Au2CaGa2Zn in P-3m1, trigonal / r²SCAN / ρλ figure of merit along the worst transport axis: 33.7 ×10⁻¹⁶ Ω m²
Ga2Ru4ScZn in P4/mmm, tetragonal / r²SCAN / ρλ figure of merit along the worst transport axis: 10.8 ×10⁻¹⁶ Ω m² / transport spin polarization: 6 %
Fe9ScTi2 in R-3m, rhombohedral / r²SCAN / ρλ figure of merit along the worst transport axis: 43.5 ×10⁻¹⁶ Ω m² / transport spin polarization: 15 %
ordered Ni3Sn0.75Si0.25 in P4/mmm, tetragonal / r²SCAN / ρλ figure of merit along the worst transport axis: 67.9 ×10⁻¹⁶ Ω m² / transport spin polarization: 19 %
AgMg5Rh2 in Pbam, orthorhombic / r²SCAN / ρλ figure of merit along the worst transport axis: 16.2 ×10⁻¹⁶ Ω m²
Al3GaPd4Y2 in P-4m2, tetragonal / r²SCAN / ρλ figure of merit along the worst transport axis: 20.6 ×10⁻¹⁶ Ω m²
Ag3Ba6Pt in P2_1/c, monoclinic / r²SCAN / ρλ figure of merit along the worst transport axis: 61.8 ×10⁻¹⁶ Ω m²
SrSn3 in R-3m / r²SCAN / ρλ figure of merit along the worst transport axis: 28.8 ×10⁻¹⁶ Ω m²
Cr5Rh6Cu in Immm / r²SCAN / ρλ figure of merit along the worst transport axis: 16.3 ×10⁻¹⁶ Ω m²
Al2NbTi in I-4m2, tetragonal / r²SCAN / ρλ figure of merit along the worst transport axis: 15.2 ×10⁻¹⁶ Ω m²
CeIrMnSi2 in I-4m2, tetragonal / r²SCAN / ρλ figure of merit along the worst transport axis: 30.4 ×10⁻¹⁶ Ω m²
Ba3Nb5O12Zr in P4/nmm, tetragonal / r²SCAN / ρλ figure of merit along the worst transport axis: 677 ×10⁻¹⁶ Ω m²
CoPt3Y4 in Pmm2, orthorhombic / r²SCAN / ρλ figure of merit along the worst transport axis: 33.4 ×10⁻¹⁶ Ω m² / transport spin polarization: 39 %
Ti2RuIn in P4/mmm / r²SCAN / ρλ figure of merit along the worst transport axis: 15.0 ×10⁻¹⁶ Ω m²
Ge5Mn6SbZr in P-6m2, hexagonal / r²SCAN / ρλ figure of merit along the worst transport axis: 56.6 ×10⁻¹⁶ Ω m²
As2BaPd4Sn in P4/mmm, tetragonal / r²SCAN / ρλ figure of merit along the worst transport axis: 24.2 ×10⁻¹⁶ Ω m²
Ru2Sc3Zn in P4/mmm, tetragonal / r²SCAN / ρλ figure of merit along the worst transport axis: 10.7 ×10⁻¹⁶ Ω m²
Fe4P4Ti3 in Immm, orthorhombic / r²SCAN / ρλ figure of merit along the worst transport axis: 37.7 ×10⁻¹⁶ Ω m²
Ca4ZrPd5 in P4/mmm / r²SCAN / ρλ figure of merit along the worst transport axis: 38.9 ×10⁻¹⁶ Ω m²
TiWGe in Pnma / r²SCAN / ρλ figure of merit along the worst transport axis: 24.5 ×10⁻¹⁶ Ω m²
Au4Ba2SnZn3 in P-4m2, tetragonal / r²SCAN / ρλ figure of merit along the worst transport axis: 49.5 ×10⁻¹⁶ Ω m²
IrNi in P4/mmm, tetragonal / r²SCAN / ρλ figure of merit along the worst transport axis: 10.4 ×10⁻¹⁶ Ω m²
Co2Fe in C2/m, monoclinic / r²SCAN / ρλ figure of merit along the worst transport axis: 8.59 ×10⁻¹⁶ Ω m² / transport spin polarization: 63 %
MgRh4SnZn2 in P4/mmm, tetragonal / r²SCAN / ρλ figure of merit along the worst transport axis: 14.4 ×10⁻¹⁶ Ω m²